Simulation summary

Within r2SCAN meta-GGA, BaSn(BO3)2 [R-3] is found to have a cell volume (hexagonal axes) of 387.6 Å³ and a number of atoms in the cell of 30.